Calculated properties

* TaSbO4F2 [I-42m, tetragonal]: DFT-PBE (remark: doubtful: it includes the strain energy of another functional's geometry) mixing energy relative to TaO2F and SbO2F in the P42/mmc structure -50.59 meV atom⁻¹